Task: estimate the an optimally tuned hybrid (PBE-based, with a spin-orbit correction) result for Y2MgGeO6 in P21/c.
Answer: calculated difference between the minimum direct gap and the fundamental gap with the optimally tuned hybrid functional 0.00 eV

Task: estimate the an optimally tuned hybrid (PBE-based, with a spin-orbit correction) result for (H₃O)₂Sr(SO₄)₂ in P-3, no. 147.
Answer: calculated difference between the minimum direct gap and the fundamental gap with the optimally tuned hybrid functional 0.00 eV

Task: estimate the an optimally tuned hybrid (PBE-based, with a spin-orbit correction) result for LiSrAs in P-62m, no. 189.
Answer: calculated difference between the minimum direct gap and the fundamental gap with the optimally tuned hybrid functional 0.00 eV

Q: What does an optimally tuned hybrid (PBE-based, with a spin-orbit correction) give for LaTeCl in P4/nmm, no. 129?
A: The calculated difference between the minimum direct gap and the fundamental gap with the optimally tuned hybrid functional is 0.00 eV.